| crystal | space group | method | result |
|---|---|---|---|
| Rh1 Sc2 Si2 | P4/mbm | r²SCAN | unscreened plasma energy of the conduction electrons 3.24 eV; minimum principal-axis bare plasma energy ħω_p,min 2.86 eV; lowest bulk plasmon energy 17.84 eV; solar absorptivity of the opaque material 51 %; visible light transmittance of a 10 nm film 23 %; spectral width of the hyperbolic regime 0.00 eV |
| Ba2 Pt3 Sn4 Zn1 | P-4m2 | r²SCAN | unscreened plasma energy of the conduction electrons 4.48 eV; minimum principal-axis bare plasma energy ħω_p,min 3.46 eV; lowest bulk plasmon energy 11.66 eV; plasmonic quality factor −ε_1/ε_2 at 633 nm 0.47; solar absorptivity of the opaque material 40 %; visible light transmittance of a 10 nm film 34 % |
| Ag1 Zn14 Zr1 | Amm2 | r²SCAN | unscreened plasma energy of the conduction electrons 4.74 eV; minimum principal-axis bare plasma energy ħω_p,min 4.22 eV; lowest bulk plasmon energy 12.88 eV; plasmonic quality factor −ε_1/ε_2 at 633 nm 0.39; solar absorptivity of the opaque material 27 %; visible light transmittance of a 10 nm film 12 % |
| Al2 Ba1 Ga1 Pt1 | I4mm | r²SCAN | unscreened plasma energy of the conduction electrons 4.77 eV; minimum principal-axis bare plasma energy ħω_p,min 4.43 eV; lowest bulk plasmon energy 12.21 eV; plasmonic quality factor −ε_1/ε_2 at 633 nm 0.41; solar absorptivity of the opaque material 37 %; visible light transmittance of a 10 nm film 28 % |
| Ba1 In5 Ni2 | Immm | r²SCAN | unscreened plasma energy of the conduction electrons 4.20 eV; minimum principal-axis bare plasma energy ħω_p,min 3.65 eV; lowest bulk plasmon energy 11.33 eV; plasmonic quality factor −ε_1/ε_2 at 633 nm 0.25; solar absorptivity of the opaque material 39 %; visible light transmittance of a 10 nm film 27 % |
| C14 Laves phase Li2Ca | - | r²SCAN | unscreened plasma energy of the conduction electrons 4.97 eV; minimum principal-axis bare plasma energy ħω_p,min 4.34 eV; lowest bulk plasmon energy 7.64 eV; plasmonic quality factor −ε_1/ε_2 at 633 nm 6.2; solar absorptivity of the opaque material 10 %; visible light transmittance of a 10 nm film 73 % |
| Al1 Pt4 Y2 Zn3 | P-4m2 | r²SCAN | unscreened plasma energy of the conduction electrons 4.93 eV; minimum principal-axis bare plasma energy ħω_p,min 4.43 eV; lowest bulk plasmon energy 13.46 eV; plasmonic quality factor −ε_1/ε_2 at 633 nm 0.66; solar absorptivity of the opaque material 35 %; visible light transmittance of a 10 nm film 34 % |
| Ga2 Sc2 Sn1 | P4/mbm | r²SCAN | unscreened plasma energy of the conduction electrons 3.09 eV; minimum principal-axis bare plasma energy ħω_p,min 3.00 eV; lowest bulk plasmon energy 14.51 eV; solar absorptivity of the opaque material 42 %; visible light transmittance of a 10 nm film 18 %; spectral width of the hyperbolic regime 0.00 eV |
| YAgGa2 | Cmcm | r²SCAN | unscreened plasma energy of the conduction electrons 4.30 eV; minimum principal-axis bare plasma energy ħω_p,min 3.90 eV; lowest bulk plasmon energy 13.67 eV; solar absorptivity of the opaque material 43 %; visible light transmittance of a 10 nm film 21 %; spectral width of the hyperbolic regime 0.00 eV |
| HoMn2 | Fd-3m | r²SCAN | unscreened plasma energy of the conduction electrons 1.36 eV; lowest bulk plasmon energy 14.10 eV; plasmonic quality factor −ε_1/ε_2 at 633 nm 0.16; solar absorptivity of the opaque material 45 %; visible light transmittance of a 10 nm film 31 %; average interband ε₂ between 800 and 2500 nm 35 |
| As1 Hf2 Ni1 | P21/m | r²SCAN | unscreened plasma energy of the conduction electrons 3.14 eV; minimum principal-axis bare plasma energy ħω_p,min 2.05 eV; lowest bulk plasmon energy 18.80 eV; solar absorptivity of the opaque material 49 %; visible light transmittance of a 10 nm film 34 %; spectral width of the hyperbolic regime 0.00 eV |
| Mg3Zn4 | P63/m | r²SCAN | unscreened plasma energy of the conduction electrons 6.02 eV; minimum principal-axis bare plasma energy ħω_p,min 5.84 eV; lowest bulk plasmon energy 11.91 eV; plasmonic quality factor −ε_1/ε_2 at 633 nm 1.6; solar absorptivity of the opaque material 16 %; visible light transmittance of a 10 nm film 13 % |
| Bi1 Ge2 Te4 | Cmcm | r²SCAN+rVV10 | unscreened plasma energy of the conduction electrons 2.72 eV; minimum principal-axis bare plasma energy ħω_p,min 2.17 eV; lowest bulk plasmon energy 16.94 eV; plasmonic quality factor −ε_1/ε_2 at 633 nm 0.19; solar absorptivity of the opaque material 36 %; visible light transmittance of a 10 nm film 13 % |
| MgCo3Al2 | P4/mmm | r²SCAN | unscreened plasma energy of the conduction electrons 4.22 eV; minimum principal-axis bare plasma energy ħω_p,min 3.71 eV; lowest bulk plasmon energy 17.82 eV; plasmonic quality factor −ε_1/ε_2 at 633 nm 0.02; solar absorptivity of the opaque material 45 %; visible light transmittance of a 10 nm film 28 % |
| Al1 Ca2 | I4/mmm | r²SCAN | unscreened plasma energy of the conduction electrons 4.58 eV; minimum principal-axis bare plasma energy ħω_p,min 4.39 eV; lowest bulk plasmon energy 10.82 eV; plasmonic quality factor −ε_1/ε_2 at 633 nm 1.1; solar absorptivity of the opaque material 34 %; visible light transmittance of a 10 nm film 53 % |
| Cu2 Zn3 | Fdd2 | r²SCAN | unscreened plasma energy of the conduction electrons 6.65 eV; minimum principal-axis bare plasma energy ħω_p,min 6.11 eV; lowest bulk plasmon energy 13.01 eV; plasmonic quality factor −ε_1/ε_2 at 633 nm 0.40; solar absorptivity of the opaque material 27 %; visible light transmittance of a 10 nm film 14 % |
| C1 In2 La6 O1 | Fm-3m | r²SCAN | unscreened plasma energy of the conduction electrons 3.03 eV; lowest bulk plasmon energy 8.87 eV; plasmonic quality factor −ε_1/ε_2 at 633 nm 0.22; solar absorptivity of the opaque material 47 %; visible light transmittance of a 10 nm film 31 %; average interband ε₂ between 800 and 2500 nm 23 |
| TaGeSi | P4/nmm | r²SCAN | unscreened plasma energy of the conduction electrons 4.21 eV; minimum principal-axis bare plasma energy ħω_p,min 3.01 eV; lowest bulk plasmon energy 19.56 eV; solar absorptivity of the opaque material 52 %; visible light transmittance of a 10 nm film 27 %; spectral width of the hyperbolic regime 0.00 eV |
| N4 Sc1 Zr4 | I4/m | r²SCAN | unscreened plasma energy of the conduction electrons 4.15 eV; minimum principal-axis bare plasma energy ħω_p,min 3.74 eV; lowest bulk plasmon energy 14.97 eV; plasmonic quality factor −ε_1/ε_2 at 633 nm 0.49; solar absorptivity of the opaque material 37 %; visible light transmittance of a 10 nm film 28 % |
| Ca1 Cu2 La1 | Amm2 | r²SCAN | unscreened plasma energy of the conduction electrons 3.63 eV; minimum principal-axis bare plasma energy ħω_p,min 2.50 eV; lowest bulk plasmon energy 11.16 eV; plasmonic quality factor −ε_1/ε_2 at 633 nm 0.66; solar absorptivity of the opaque material 36 %; visible light transmittance of a 10 nm film 41 % |
| Al4 Au4 Mg5 | I4/m | r²SCAN | unscreened plasma energy of the conduction electrons 5.77 eV; minimum principal-axis bare plasma energy ħω_p,min 5.23 eV; lowest bulk plasmon energy 11.98 eV; plasmonic quality factor −ε_1/ε_2 at 633 nm 1.0; solar absorptivity of the opaque material 21 %; visible light transmittance of a 10 nm film 20 % |
| B6 Ho1 | Pm-3m | r²SCAN | unscreened plasma energy of the conduction electrons 5.97 eV; lowest bulk plasmon energy 1.95 eV; spectral width of the transmission window above the plasmon 0.26 eV; solar absorptivity of the opaque material 40 %; visible light transmittance of a 10 nm film 82 %; average interband ε₂ between 800 and 2500 nm 1.6 |
| Al6 Au1 Ge4 Y2 | R-3m | r²SCAN | unscreened plasma energy of the conduction electrons 4.03 eV; minimum principal-axis bare plasma energy ħω_p,min 1.47 eV; lowest bulk plasmon energy 15.61 eV; solar absorptivity of the opaque material 50 %; visible light transmittance of a 10 nm film 23 %; spectral width of the hyperbolic regime 0.47 eV |
| Ba1 In1 Sn1 Sr1 | Amm2 | r²SCAN | unscreened plasma energy of the conduction electrons 1.86 eV; minimum principal-axis bare plasma energy ħω_p,min 0.60 eV; lowest bulk plasmon energy 10.19 eV; interband absorption onset energy 0.33 eV; solar absorptivity of the opaque material 57 %; visible light transmittance of a 10 nm film 29 % |
| Ga1 In1 Mg1 Y1 | Pmmm | r²SCAN | unscreened plasma energy of the conduction electrons 5.31 eV; minimum principal-axis bare plasma energy ħω_p,min 5.22 eV; lowest bulk plasmon energy 12.98 eV; plasmonic quality factor −ε_1/ε_2 at 633 nm 0.35; solar absorptivity of the opaque material 36 %; visible light transmittance of a 10 nm film 16 % |
| Au4 Ga1 Ge3 Sr2 | P-4m2 | r²SCAN | unscreened plasma energy of the conduction electrons 5.25 eV; minimum principal-axis bare plasma energy ħω_p,min 4.65 eV; lowest bulk plasmon energy 12.81 eV; plasmonic quality factor −ε_1/ε_2 at 633 nm 0.34; solar absorptivity of the opaque material 37 %; visible light transmittance of a 10 nm film 32 % |
| Sc2Ni3Si2 | Pbam | r²SCAN | unscreened plasma energy of the conduction electrons 2.34 eV; minimum principal-axis bare plasma energy ħω_p,min 1.71 eV; lowest bulk plasmon energy 17.49 eV; solar absorptivity of the opaque material 46 %; visible light transmittance of a 10 nm film 23 %; spectral width of the hyperbolic regime 0.04 eV |
| Ba1 Si6 | Cmcm | r²SCAN | unscreened plasma energy of the conduction electrons 4.37 eV; minimum principal-axis bare plasma energy ħω_p,min 2.32 eV; lowest bulk plasmon energy 13.99 eV; solar absorptivity of the opaque material 50 %; visible light transmittance of a 10 nm film 27 %; spectral width of the hyperbolic regime 0.51 eV |
| Dy1 Mo6 S8 | R-3 | r²SCAN | unscreened plasma energy of the conduction electrons 1.48 eV; minimum principal-axis bare plasma energy ħω_p,min 1.00 eV; lowest bulk plasmon energy 21.70 eV; solar absorptivity of the opaque material 60 %; visible light transmittance of a 10 nm film 25 %; spectral width of the hyperbolic regime 0.00 eV |
| Au4 Ca3 Cu2 | C2/m | r²SCAN | unscreened plasma energy of the conduction electrons 4.86 eV; minimum principal-axis bare plasma energy ħω_p,min 3.79 eV; lowest bulk plasmon energy 8.17 eV; plasmonic quality factor −ε_1/ε_2 at 633 nm 0.39; solar absorptivity of the opaque material 38 %; visible light transmittance of a 10 nm film 34 % |
| P2 Sn1 | Cmmm | r²SCAN | unscreened plasma energy of the conduction electrons 5.43 eV; minimum principal-axis bare plasma energy ħω_p,min 5.01 eV; lowest bulk plasmon energy 16.30 eV; interband absorption onset energy 0.48 eV; solar absorptivity of the opaque material 48 %; visible light transmittance of a 10 nm film 30 % |
| ErAu3Al7 | R-3c | r²SCAN | unscreened plasma energy of the conduction electrons 3.61 eV; minimum principal-axis bare plasma energy ħω_p,min 2.39 eV; lowest bulk plasmon energy 15.68 eV; solar absorptivity of the opaque material 43 %; visible light transmittance of a 10 nm film 14 %; spectral width of the hyperbolic regime 0.00 eV |